Simulation summary

## orthorhombic In₂CrBr₄ (Cmce, orthorhombic)
r2SCAN+rVV10 fit to orders, mean field results
Curie temperature TC in the mean-field approximation (energy-mapping method): 721 K

## monoclinic Mg₂ZnNi₃O₆ (C2/m, monoclinic), transition: Curie
r2SCAN fit to orders, mean field results
Curie temperature TC in the mean-field approximation (energy-mapping method): 528 K